Computed values

## Cd₂ZnTe₃ (Cm, monoclinic)
BLYP+D3 results
unit cell volume (Z = 4): 810.5 Å³

## Li₃TaO₄ (P2/c, monoclinic)
r2SCAN results
cell volume: 446.4 Å³
number of atoms in the cell: 48

## InAlO₃ (P6₃/mmc, hexagonal)
HSEsol results
volume of the unit cell (10 atoms): 106.1 Å³

## AgBe2Au3O8 (P21/m)
r²SCAN+rVV10 results
unit cell volume (28 atoms): 336.0 Å³

## MnSeO₄ (Cmcm, orthorhombic)
r²SCAN+U+rVV10 results
unit cell volume: 310.1 Å³
number of formula units Z: 4
volume per atom: 12.92 Å³

## TaMn (Pm3̄m, cubic)
r2SCAN results
cell volume V (2 atoms): 28.24 Å³
volume per atom: 14.12 Å³

## Ag₄CuAl₅ (P6̄m2, hexagonal)
EAM (force field) results
remark: doubtful: it relaxed to a cell whose proportions differ from the given one's by over 8%
unit cell volume: 163.5 Å³
number of atoms in the cell: 10

## EuRe2 (P63/mmc)
r2SCAN results
unit cell volume (Z = 4): 227.3 Å³

## Cu₂MnSnSSe₃ (Cm, monoclinic)
HSE06 results
volume of the unit cell (16 atoms): 372.3 Å³

## LaC8 (P6/mmm)
HSE06 results
unit cell volume: 100.4 Å³
number of atoms in the cell: 9

## Fe₆MnPdB₄ (Amm2, orthorhombic)
PET-OMat-S (machine-learned potential) results
conventional cell volume: 228.9 Å³
number of formula units Z: 2
volume per atom: 9.536 Å³

## LuAlO₃ (R3c, rhombohedral)
MACE-MPA-0+D3(BJ) (machine-learned potential) results
remark: doubtful
unit cell volume (hexagonal axes, 30 atoms): 293.2 Å³